DFT results

At the PET-MAD-S 1.6 (machine-learned potential) level, AuIn₃As₂Se₂ (P4̄m2) shows a cell volume V of 223.6 Å³ and a number of formula units Z of 1.